* K2Cs2OI2 in I4/mmm, No. 139: r2SCAN cell volume 566.9 Å³, number of atoms in the cell 14
* CoPt3 in P-6m2: r2SCAN cell volume (Z = 1) 57.92 Å³
* Ba2LiAg3InGe3 in P-4m2: r2SCAN cell volume (10 atoms) 238.0 Å³
* Al5PtW2 in P4/mmm, No. 123: PBE cell volume 123.5 Å³, number of formula units Z 1